CaCu5-type YCo5 / DFT-r2SCAN / max. atomic moment 1.86 Bohr magnetons / saturation magnetization 1.12 T / absolute spin polarisation at the Fermi level 79 % / energy advantage of parallel spin alignment over the best alternative arrangement 72 meV per magnetic atom [experimental value: ordered moment 1.72 μB (CaCu5 type, for Co, 3g site, neutron diffraction), saturation magnetisation 1.06 T (hexagonal)]
Cr3WO8 (space group Cmmm) / r²SCAN+U (remark: the magnetic order is undecided) / max. atomic moment 2.28 Bohr magnetons / saturation magnetization 0.76 T / absolute spin polarisation at the Fermi level 100 % / energy advantage of parallel spin alignment over the best alternative arrangement 2 meV per magnetic atom
K3CrSe3 (space group P63/mcm) / DFT-PBE / max. atomic moment 2.82 Bohr magnetons / saturation magnetization 0.00 T / energy advantage of parallel spin alignment over the best alternative arrangement -56 meV per magnetic atom
RuVO2F6 (space group Pc) / r²SCAN+U / max. atomic moment 1.24 Bohr magnetons / saturation magnetization 0.00 T / energy advantage of parallel spin alignment over the best alternative arrangement -264 meV per magnetic atom
CuFe4VO8 (space group C2/m) / r²SCAN+U / max. atomic moment 3.75 Bohr magnetons / saturation magnetization 0.16 T / absolute spin polarisation at the Fermi level 100 % / energy advantage of parallel spin alignment over the best alternative arrangement -152 meV per magnetic atom
Na4Co2Ge3O10 (space group C2/m) / r²SCAN+U / max. atomic moment 2.60 Bohr magnetons / saturation magnetization 0.00 T / energy advantage of parallel spin alignment over the best alternative arrangement -1 meV per magnetic atom
orthorhombic Mn2B (space group Fddd) / DFT-r2SCAN / max. atomic moment 2.55 Bohr magnetons / saturation magnetization 0.00 T / absolute spin polarisation at the Fermi level 0.0 % / energy advantage of parallel spin alignment over the best alternative arrangement -316 meV per magnetic atom
Li2Mn2OSe2 (space group I4/mmm) / r²SCAN+rVV10 / max. atomic moment 3.94 Bohr magnetons / saturation magnetization 0.00 T / energy advantage of parallel spin alignment over the best alternative arrangement -163.9 meV per magnetic atom
MnNiAs (space group P63mc) / DFT-r2SCAN / max. atomic moment 3.91 Bohr magnetons / saturation magnetization 1.13 T / absolute spin polarisation at the Fermi level 57 % / energy advantage of parallel spin alignment over the best alternative arrangement 67 meV per magnetic atom
NaFeCrO5 (space group C2/c) / DFT-r2SCAN / max. atomic moment 3.48 Bohr magnetons / saturation magnetization 0.00 T / energy advantage of parallel spin alignment over the best alternative arrangement -284 meV per magnetic atom
Cs2AgCdCl6 (space group I4/mmm) / DFT-r2SCAN / max. atomic moment 0.33 Bohr magnetons / saturation magnetization 0.00 T / energy advantage of parallel spin alignment over the best alternative arrangement -11.9 meV per magnetic atom
TlMnCrTe2 (space group I-4m2) / DFT-r2SCAN / max. atomic moment 4.14 Bohr magnetons / saturation magnetization 0.00 T / energy advantage of parallel spin alignment over the best alternative arrangement -407 meV per magnetic atom